First-principles data

compound & space group & theory & remark & mixing enthalpy with respect to Cmcm HfTiZnN and Cmcm HfSnZnN [meV per atom] \\
\hline
orthorhombic Hf$_{2}$TiSnZn$_{2}$N$_{2}$ & Amm2, No. 38 & SOGGA11 & doubtful: the cell and its end members may not have kept one structure & 233.2 \\